MnIr3 [Pm-3m] was studied in r²SCAN, where its phonon entropy S_ph(50 K) equals 12.4 J/(mol K), its phonon entropy S_ph(100 K) equals 46.8 J/(mol K), its phonon entropy S_ph(200 K) equals 102.8 J/(mol K), its phonon entropy S_ph(298 K) equals 139.6 J/(mol K), its phonon entropy S_ph(600 K) equals 207.6 J/(mol K) and its phonon entropy S_ph(1000 K) equals 258.4 J/(mol K).
MnTe6O13 [R-3, No. 148] was studied in r²SCAN+U, where its phonon entropy S_ph(50 K) equals 48 J/(mol K), its phonon entropy S_ph(100 K) equals 144 J/(mol K), its phonon entropy S_ph(200 K) equals 326 J/(mol K), its phonon entropy S_ph(298 K) equals 472 J/(mol K), its phonon entropy S_ph(600 K) equals 776 J/(mol K) and its phonon entropy S_ph(1000 K) equals 1020 J/(mol K).
Within r²SCAN, B2 RhZn is found to have a phonon entropy S_ph(50 K) of 5.4 J/(mol K), a phonon entropy S_ph(100 K) of 20.4 J/(mol K), a phonon entropy S_ph(200 K) of 47.0 J/(mol K), a phonon entropy S_ph(298 K) of 65.2 J/(mol K), a phonon entropy S_ph(600 K) of 99.0 J/(mol K) and a phonon entropy S_ph(1000 K) of 124.2 J/(mol K).
K3ScSb2O6 [P-3m1] was studied in r²SCAN, where its phonon entropy S_ph(50 K) equals 25 J/(mol K), its phonon entropy S_ph(100 K) equals 96 J/(mol K), its phonon entropy S_ph(200 K) equals 223 J/(mol K), its phonon entropy S_ph(298 K) equals 318 J/(mol K), its phonon entropy S_ph(600 K) equals 506 J/(mol K) and its phonon entropy S_ph(1000 K) equals 655 J/(mol K).
Within r²SCAN, RbGaCr2O8 [C2/m, No. 12] is found to have a phonon entropy S_ph(50 K) of 30 J/(mol K), a phonon entropy S_ph(100 K) of 84 J/(mol K), a phonon entropy S_ph(200 K) of 184 J/(mol K), a phonon entropy S_ph(298 K) of 263 J/(mol K), a phonon entropy S_ph(600 K) of 434 J/(mol K) and a phonon entropy S_ph(1000 K) of 577 J/(mol K).
CuGeSiP3 [Cm, No. 8] was studied in r²SCAN, where its phonon entropy S_ph(50 K) equals 9.6 J/(mol K), its phonon entropy S_ph(100 K) equals 36.6 J/(mol K), its phonon entropy S_ph(200 K) equals 94.2 J/(mol K), its phonon entropy S_ph(298 K) equals 141.6 J/(mol K), its phonon entropy S_ph(600 K) equals 237.0 J/(mol K) and its phonon entropy S_ph(1000 K) equals 311.4 J/(mol K).
TlZr2(PO4)3 [R-3c, No. 167] was studied in r²SCAN, where its phonon entropy S_ph(50 K) equals 49 J/(mol K), its phonon entropy S_ph(100 K) equals 121 J/(mol K), its phonon entropy S_ph(200 K) equals 252 J/(mol K), its phonon entropy S_ph(298 K) equals 360 J/(mol K), its phonon entropy S_ph(600 K) equals 605 J/(mol K) and its phonon entropy S_ph(1000 K) equals 814 J/(mol K).
Sc4Co7Ge6 [Im-3m] was studied in r²SCAN, where its phonon entropy S_ph(50 K) equals 22 J/(mol K), its phonon entropy S_ph(100 K) equals 119 J/(mol K), its phonon entropy S_ph(200 K) equals 321 J/(mol K), its phonon entropy S_ph(298 K) equals 469 J/(mol K), its phonon entropy S_ph(600 K) equals 753 J/(mol K) and its phonon entropy S_ph(1000 K) equals 967 J/(mol K).
Bi2MnSe4 [C2/m, No. 12] was studied in r²SCAN+rVV10, where its phonon entropy S_ph(50 K) equals 53.9 J/(mol K), its phonon entropy S_ph(100 K) equals 132.3 J/(mol K), its phonon entropy S_ph(200 K) equals 238.7 J/(mol K), its phonon entropy S_ph(298 K) equals 305.9 J/(mol K), its phonon entropy S_ph(600 K) equals 426.3 J/(mol K) and its phonon entropy S_ph(1000 K) equals 514.5 J/(mol K).
Within r²SCAN+rVV10, MgHgTe2 [P3m1] is found to have a phonon entropy S_ph(50 K) of 45.2 J/(mol K), a phonon entropy S_ph(100 K) of 88.8 J/(mol K), a phonon entropy S_ph(200 K) of 147.2 J/(mol K), a phonon entropy S_ph(298 K) of 184.8 J/(mol K), a phonon entropy S_ph(600 K) of 252.8 J/(mol K) and a phonon entropy S_ph(1000 K) of 303.6 J/(mol K).
Within r²SCAN+rVV10, La2PdS3 [C2/c] is found to have a phonon entropy S_ph(50 K) of 32.4 J/(mol K), a phonon entropy S_ph(100 K) of 82.2 J/(mol K), a phonon entropy S_ph(200 K) of 161.4 J/(mol K), a phonon entropy S_ph(298 K) of 215.4 J/(mol K), a phonon entropy S_ph(600 K) of 316.2 J/(mol K) and a phonon entropy S_ph(1000 K) of 391.8 J/(mol K).
Ti3C2N [Immm] was studied in r²SCAN, where its phonon entropy S_ph(50 K) equals 1.2 J/(mol K), its phonon entropy S_ph(100 K) equals 9.6 J/(mol K), its phonon entropy S_ph(200 K) equals 42.6 J/(mol K), its phonon entropy S_ph(298 K) equals 78.6 J/(mol K), its phonon entropy S_ph(600 K) equals 163.8 J/(mol K) and its phonon entropy S_ph(1000 K) equals 235.8 J/(mol K).
PbS2 [I4/mcm, No. 140] was studied in r²SCAN, where its phonon entropy S_ph(50 K) equals 25.2 J/(mol K), its phonon entropy S_ph(100 K) equals 55.2 J/(mol K), its phonon entropy S_ph(200 K) equals 96.6 J/(mol K), its phonon entropy S_ph(298 K) equals 123.6 J/(mol K), its phonon entropy S_ph(600 K) equals 174.0 J/(mol K) and its phonon entropy S_ph(1000 K) equals 211.8 J/(mol K).
AgAsS [Pnma, No. 62] was studied in r²SCAN, where its phonon entropy S_ph(50 K) equals 23.7 J/(mol K), its phonon entropy S_ph(100 K) equals 50.7 J/(mol K), its phonon entropy S_ph(200 K) equals 90.9 J/(mol K), its phonon entropy S_ph(298 K) equals 117.9 J/(mol K), its phonon entropy S_ph(600 K) equals 168.3 J/(mol K) and its phonon entropy S_ph(1000 K) equals 206.1 J/(mol K).
Within r²SCAN, Ba2SrUO6 [P21/c] is found to have a phonon entropy S_ph(50 K) of 33 J/(mol K), a phonon entropy S_ph(100 K) of 95 J/(mol K), a phonon entropy S_ph(200 K) of 203 J/(mol K), a phonon entropy S_ph(298 K) of 283 J/(mol K), a phonon entropy S_ph(600 K) of 443 J/(mol K) and a phonon entropy S_ph(1000 K) of 567 J/(mol K).
ScIrO4 [P21/c] was studied in r²SCAN, where its phonon entropy S_ph(50 K) equals 4.8 J/(mol K), its phonon entropy S_ph(100 K) equals 21.6 J/(mol K), its phonon entropy S_ph(200 K) equals 64.2 J/(mol K), its phonon entropy S_ph(298 K) equals 103.8 J/(mol K), its phonon entropy S_ph(600 K) equals 192.0 J/(mol K) and its phonon entropy S_ph(1000 K) equals 264.6 J/(mol K).
D0a Cu3Al was studied in r²SCAN, where its phonon entropy S_ph(50 K) equals 7.2 J/(mol K), its phonon entropy S_ph(100 K) equals 33.6 J/(mol K), its phonon entropy S_ph(200 K) equals 83.2 J/(mol K), its phonon entropy S_ph(298 K) equals 118.8 J/(mol K), its phonon entropy S_ph(600 K) equals 185.6 J/(mol K) and its phonon entropy S_ph(1000 K) equals 236.0 J/(mol K).
Within r²SCAN+U, Li5CrBr8 [Cmmm] is found to have a phonon entropy S_ph(50 K) of 71 J/(mol K), a phonon entropy S_ph(100 K) of 196 J/(mol K), a phonon entropy S_ph(200 K) of 389 J/(mol K), a phonon entropy S_ph(298 K) of 518 J/(mol K), a phonon entropy S_ph(600 K) of 755 J/(mol K) and a phonon entropy S_ph(1000 K) of 931 J/(mol K).
CuMnGaSe3 [Cm, No. 8] was studied in r²SCAN, where its phonon entropy S_ph(50 K) equals 32.4 J/(mol K), its phonon entropy S_ph(100 K) equals 85.2 J/(mol K), its phonon entropy S_ph(200 K) equals 167.4 J/(mol K), its phonon entropy S_ph(298 K) equals 222.6 J/(mol K), its phonon entropy S_ph(600 K) equals 324.0 J/(mol K) and its phonon entropy S_ph(1000 K) equals 400.2 J/(mol K).
stillwellite-type LaSiBO5 [P31, No. 144] was studied in r²SCAN, where its phonon entropy S_ph(50 K) equals 7.2 J/(mol K), its phonon entropy S_ph(100 K) equals 28.8 J/(mol K), its phonon entropy S_ph(200 K) equals 76.8 J/(mol K), its phonon entropy S_ph(298 K) equals 120.0 J/(mol K), its phonon entropy S_ph(600 K) equals 224.0 J/(mol K) and its phonon entropy S_ph(1000 K) equals 316.0 J/(mol K).
SrIn2P2 [P63/mmc, No. 194] was studied in r²SCAN+rVV10, where its phonon entropy S_ph(50 K) equals 21.5 J/(mol K), its phonon entropy S_ph(100 K) equals 62.0 J/(mol K), its phonon entropy S_ph(200 K) equals 127.0 J/(mol K), its phonon entropy S_ph(298 K) equals 171.5 J/(mol K), its phonon entropy S_ph(600 K) equals 255.5 J/(mol K) and its phonon entropy S_ph(1000 K) equals 318.5 J/(mol K).
Within r²SCAN, YSc3(BO3)4 [P-1, No. 2] is found to have a phonon entropy S_ph(50 K) of 10 J/(mol K), a phonon entropy S_ph(100 K) of 56 J/(mol K), a phonon entropy S_ph(200 K) of 178 J/(mol K), a phonon entropy S_ph(298 K) of 288 J/(mol K), a phonon entropy S_ph(600 K) of 550 J/(mol K) and a phonon entropy S_ph(1000 K) of 778 J/(mol K).
Within r²SCAN, K2Na(NH2)3 [P42/m] is found to have a phonon entropy S_ph(50 K) of 24 J/(mol K), a phonon entropy S_ph(100 K) of 76 J/(mol K), a phonon entropy S_ph(200 K) of 172 J/(mol K), a phonon entropy S_ph(298 K) of 244 J/(mol K), a phonon entropy S_ph(600 K) of 391 J/(mol K) and a phonon entropy S_ph(1000 K) of 511 J/(mol K).
Within r²SCAN, Heusler Ru2MnSi [Fm-3m] is found to have a phonon entropy S_ph(50 K) of 3.6 J/(mol K), a phonon entropy S_ph(100 K) of 22.4 J/(mol K), a phonon entropy S_ph(200 K) of 66.4 J/(mol K), a phonon entropy S_ph(298 K) of 100.0 J/(mol K), a phonon entropy S_ph(600 K) of 166.0 J/(mol K) and a phonon entropy S_ph(1000 K) of 216.0 J/(mol K).